DFT results

crystal; space group; functional; result
Sr2AgSi3; No. 69; DFT (r2SCAN); "unit cell volume 1148 Å³; number of atoms in the cell 48; volume per atom 23.92 Å³"
BaAl4Se7; No. 7; vdW-DF-cx; "unit-cell volume 622.1 Å³; number of formula units Z 2"
La2Cu7In3; No. 10; DFT (r2SCAN); "unit cell volume 220.0 Å³; number of atoms in the cell 12"
Ta5NbCN2; P1; DFT (r2SCAN); conventional cell volume (Z = 1) 121.0 Å³
double perovskite lanthanum magnesium titanate; -; r2SCAN+U; "unit-cell volume (Z = 2) 244.6 Å³; volume per atom 12.23 Å³"
zinc blende SiGe; -; rev-vdW-DF2; "unit-cell volume 176.2 Å³; number of formula units Z 4"
Zr5MnGa3; No. 193; DFT (r2SCAN); "unit cell volume (18 atoms) 348.5 Å³; volume per atom 19.36 Å³"
WGe; No. 198; PET-OMat-S (machine-learned potential); "unit cell volume (Z = 4) 125.5 Å³; volume per atom 15.68 Å³"
IrSi2; No. 58; optB88-vdW; "cell volume V 95.51 Å³; number of atoms in the cell 6"
MoRh2Al; No. 123; OFR2; unit cell volume (Z = 1) 54.90 Å³
L12 Ni3Pt; Pm-3m; DFT (PBEsol); "volume of the conventional unit cell (4 atoms) 46.62 Å³; volume per atom 11.66 Å³"
AsTeS2; No. 1; r2SCAN+D4; "cell volume V 241.0 Å³; number of formula units Z 2"
Zr2AlC MAX phase; P63/mmc; BEEF-vdW; "unit cell volume (Z = 2) 139.3 Å³; volume per atom 17.41 Å³"
YZn2AlGa; No. 17; DFT (PBEsol); "cell volume V 354.1 Å³; number of atoms in the cell 20; volume per atom 17.71 Å³"
MgZr3N4; No. 221; HISS+SOC; "volume of the conventional unit cell 91.72 Å³; number of formula units Z 1"
Ni3ZnGaSi; No. 187; DFT (r2SCAN); "cell volume V 80.04 Å³; number of atoms in the cell 6"